According to HSE12s, Co₇CuN₂ (P4/mmm, tetragonal) has a total magnetic moment per atom of 1.24 μB per atom. At the vdW-DF3-opt2 level, MoB2 (R-3m) shows a total magnetic moment per atom of 0.00 μB per atom. According to r2SCAN, Lu (P63/mmc) has a total magnetic moment per atom of 0.58 μB per atom. At the r2SCAN level, V₆NiP (Pm3̄, cubic) shows a total magnetic moment per atom of 0.39 μB per atom. According to r2SCAN, V₂MoCo₉ (R3m, rhombohedral) has a total magnetic moment per atom of 0.40 μB per atom. According to r2SCAN, Ag₃Sn₆As (Pmc2₁, orthorhombic) has a total magnetic moment per atom of 0.00 μB per atom. According to r2SCAN+rVV10, uranium nitride chloride (C2/m, monoclinic) has a total magnetic moment per atom of 0.67 μB per atom. According to r2SCAN, K₂Au₂Zn (I4/mmm, tetragonal) has a total magnetic moment per atom of 0.00 μB per atom. At the r2SCAN+U+rVV10 level, FeI₂F₂ (Cmmm, orthorhombic) shows a total magnetic moment per atom of 0.00 μB per atom. At the r2SCAN level, Nb6InSb (Pm-3) shows a total magnetic moment per atom of 0.07 μB per atom. According to r2SCAN, Cu3Zn3In (P21/m) has a total magnetic moment per atom of 0.00 μB per atom. According to r2SCAN+rVV10, TlHg₂PdBr₈ (P1̄, triclinic) has a total magnetic moment per atom of 0.00 μB per atom. According to PBEsol, GdPtPO (P4/nmm) has a total magnetic moment per atom of 1.73 μB per atom. According to r2SCAN+rVV10, AgGa₂As (I4/mcm, tetragonal) has a total magnetic moment per atom of 0.00 μB per atom. At the HISS level, the Co₃Pd(100) surface (I4/mmm, tetragonal) (5.4 Å thick film) (remark: doubtful: the run may have ended in a false, metastable or unconverged electronic or spin state) shows a total magnetic moment per atom of 1.59 μB per atom. At the LDA level, Tl₂CrF₆ (P3̄m1, trigonal) shows a total magnetic moment per atom of 0.22 μB per atom.